- Ti4ZnBi2 (space group I4/mcm): r²SCAN magnon bandwidth 367 meV